Within the Bethe-Salpeter equation for an X-ray absorption spectrum (on r2SCAN's bands), Ho2O2(SO4) (space group C2/c) (remark: at one of O's 3 sites) is found to have a σ_abs at the first O K-edge XAS peak (BSE) of 2.58 Mb.